ZnSe
functional: DFT (LDA)
cell volume V (8 atoms): 177.8 Å³
volume per atom: 22.23 Å³

Ta2NbW3C3 (space group P3m1, #156)
functional: r²SCAN+D3(BJ)-ATM
cell volume V: 117.4 Å³
number of formula units Z: 1

MgGaGeN3 (space group P3m1)
functional: DFT (r2SCAN)
cell volume V (36 atoms): 419.4 Å³

CaVHO2 (space group I4/mcm, #140)
functional: hybrid DFT (HSE06)
cell volume V: 211.6 Å³
number of formula units Z: 4
volume per atom: 10.58 Å³

IrCuGa6 (space group P-6m2, #187)
functional: PET-OMat-S (machine-learned potential)
cell volume V (8 atoms): 134.8 Å³

YSb3Se6 (space group P2_1/m, #11)
functional: r²SCAN+rVV10
cell volume V: 554.8 Å³
number of formula units Z: 2

ordered Cs0.5Rb0.5N3 (space group I422, #97)
functional: DFT (r2SCAN)
cell volume V: 326.1 Å³
number of atoms in the cell: 16
volume per atom: 20.38 Å³

A15-type V3Ge
functional: PBE+D3
cell volume V (Z = 2): 103.6 Å³

La2C2As (space group Cmmm, #65)
functional: DFT (r2SCAN)
cell volume V (Z = 2): 228.6 Å³
volume per atom: 22.86 Å³

ZnHgS2 (space group P3m1)
functional: hybrid DFT (HSE06)
cell volume V (8 atoms): 183.0 Å³
volume per atom: 22.88 Å³

LaIrGeN (space group P4/nmm, #129)
functional: DFT (LDA)
cell volume V (8 atoms): 134.4 Å³

C18H5 (space group P2/m, #10)
functional: r²SCAN+rVV10
cell volume V: 401.1 Å³
number of atoms in the cell: 46

In2Ga2Se3Te (space group Cm, #8)
functional: SevenNet-0+D3(BJ) (machine-learned potential)
cell volume V: 455.7 Å³
number of formula units Z: 2
volume per atom: 28.48 Å³

HfMo2CN2 (space group I4mm, #107)
functional: optPBE-vdW
cell volume V: 135.0 Å³
number of formula units Z: 2
volume per atom: 11.25 Å³

nickelphosphide (Ni3P)
functional: DFT (LDA)
cell volume V: 327.7 Å³
number of formula units Z: 8
volume per atom: 10.24 Å³

Au3In4Bi3 (space group P3m1, #156)
functional: DFT-PBEsol
cell volume V: 262.3 Å³
number of atoms in the cell: 10